Computed values

With DFT-r2SCAN, we obtain for Ag2CaSe2 (P-3m1) an absolute entropy at 298.15 K of 219.55 J/(mol K). With PBEsol+DMFT, we obtain for GaLa2Pd (P4/mmm) a Sommerfeld coefficient γ of 5.480 mJ/(mol K²).